Calculated properties

crystal & symmetry & system & theory & remark & result \\
\hline
Mo$_5$N$_4$W$_3$ & Pmm2 & neutral vacant tungsten site (site 1 of 3), 24-atom simulation cell, with respect to the elemental phases & r2SCAN-L & doubtful: it includes the strain energy of another functional's geometry & formation energy 0.5 eV \\
GaGeNaO$_4$ & I$\bar{4}$ & - & HSE06 & - & calculated least direct gap 5.33 eV; calculated band gap with spin-orbit coupling 5.23 eV \\
BaGa$_2$Po$_4$ & I422 & - & r2SCAN+rVV10 & - & mean Bader charge (Ba) 1.39 e; mean Bader charge (Ga) 0.52 e; mean Bader charge (Po) -0.61 e \\
C$_6$Cs$_2$K$_4$Pd$_3$ & C2/m & - & HSE06 & - & calculated least direct gap 2.38 eV \\
Rb$_3$Te$_6$UY$_2$ & C2/m & - & r2SCAN+rVV10 & - & energy above hull 2 meV/atom; cohesive energy 4.20 eV/atom; density 5.29 g/cm³; formation energy with spin-orbit coupling -1.502 eV/atom \\
AgInS$_2$ & Pna2$_1$ & (100) facet, d$_{slab}$ = 7.0 Å & r2SCAN & - & surface energy 0.4 J/m² \\
GaIn$_4$Mg$_2$ & P1 & - & r2SCAN & - & states at the Fermi level per eV per atom of its element (In 5s) 0.12; states at the Fermi level per eV per atom of its element (In 5p) 0.32; states at the Fermi level per eV per atom of its element (Ga 4s) 0.12; states at the Fermi level per eV per atom of its element (Ga 4p) 0.31 \\
Ca$_2$CuIr & Amm2 & - & r2SCAN & - & volume 23 Å³ per atom \\
Al$_5$Cu & P$\bar{1}$ & - & SevenNet-l3i5 (machine-learned potential) & - & formation energy 0.0 eV per atom \\
Mg3ZnSe4 & I-42m & - & r2SCAN+rVV10 & - & net magnetic moment 0.0 μB per atom \\
glassy Sb$_{38}$Ge$_{24}$Se$_{38}$ & - & - & r2SCAN+rVV10 & a learned potential made the glass & density 5.32 g/cm³ \\
Br$_6$Cs$_2$MgMn & R$\bar{3}$m & - & r2SCAN+U+rVV10 & - & mean Bader basin volume (Cs) 37.6 Å³; mean Bader basin volume (Mg) 5.9 Å³; mean Bader basin volume (Mn) 12.0 Å³; mean Bader basin volume (Br) 36.9 Å³ \\